formula	space group	system	method	remark	result
WO3	P21/c	C on W's site	DD-RSH-CAM	-	ε(2-/2+) − E_v 2.55 eV; E_c − ε(2-/2+) 1.43 eV
AgLuSe2	P-3m1	-	r²SCAN shifted to the HSE06 gap	-	refractive index perpendicular to the c axis at 589 nm 3.12; n_c(589 nm) 3.10
La4O9Sr3	Cc	-	DFT-r2SCAN	-	bulk modulus divided by modulus of rigidity 2.18; speed of sound (longitudinal) 5.11 km/s; transverse wave speed c_T 2.73 km/s; mean sound velocity v_m 3.05 km/s; θ_D 358 K; minimum lattice contribution to the thermal conductivity 0.91 W/m-K
MoxW1−xS2 (x = 0.359)	R3m	random mixed crystal	r²SCAN+rVV10	-	E_mix -1.5 meV/atom; regular solution parameter Ω -0.020 eV per shared site; ρ 6.62 g cm⁻³; excess volume over the linear Vegard interpolation between end members 0.1 %
TbZn(110) [Pm-3m]/MgAs4(101) [P41212]	-	-	r²SCAN+rVV10	this method failed a lab check: work of separation	interfacial work of separation 2.05 J/m²
AlCd2NaTe4	I-42m	-	DFT-r2SCAN	-	ρ 4.69 g cm⁻³; energy relative to the most stable decomposition products 15 meV/atom; cohesive energy E_c 2.67 eV atom⁻¹
C5H6AgNO3	P21	-	r²SCAN+rVV10	-	mean atomic volume 9.4 Å^3/atom
PdPt2AsTe	P21/m	-	DFT-PBEsol	-	DOS near E_F (about ±0.2 eV) 0.481 states/eV per atom
O6Si2SrV	C2/c	-	r²SCAN+U and HSE06	-	centre of the most intense infrared absorption band 851 cm⁻¹; band strength A of the most intense IR absorption 1098 km/mol; sum of IR intensities 6821 km/mol; highest polar LO phonon frequency 1127 cm⁻¹
BaCaNb2O6	Fm-3m	at 7.5 GPa	PET-OMat-S (machine-learned potential)	-	mean atomic volume 13.3 Å^3/atom
Ag7F12Y	P-1	-	DFT-r2SCAN	-	effective mass of electrons (12° from the normal to the a–c plane) 2.7 m_0; effective mass m_n* for electrons 20° away from [10−1] 18 m_0
1T-S2V	P-3m1	-	DFT (LDA)	-	lowest zone-center optical phonon frequency (negative if imaginary) 264.2 cm⁻¹
Se0.67Ga0.24Sb0.09 glass	-	-	r²SCAN+rVV10	a learned potential made the glass	harmonic phonon specific heat at 500 K 0.304 J/g·K; harmonic phonon specific heat at 600 K 0.306 J/g·K
PS2Sc3	Immm	-	DFT-r2SCAN	-	ρ 3.52 g cm⁻³; energy relative to the most stable decomposition products -5 meV/atom; cohesive energy E_c 5.59 eV atom⁻¹; density of states at the Fermi level 0.42 per eV per atom
HfTi5	P-62m	-	DFT-r2SCAN	-	ε″ (interband, 3 eV) 16; ε″ (interband, 5 eV) 7.3
Hf4N	Cmce	(221)-oriented surface	r²SCAN+rVV10	-	vacuum work function 4.01 eV